DFT results

* Ba$_{2}$SbTaO$_{6}$ (space group C2/m): HSE06 hybrid DFT unit cell volume 304.6 Å³, number of formula units Z 2, volume per atom 15.23 Å³
* In3BN2P2 (space group P-4m2): LAK unit cell volume 138.7 Å³, number of formula units Z 1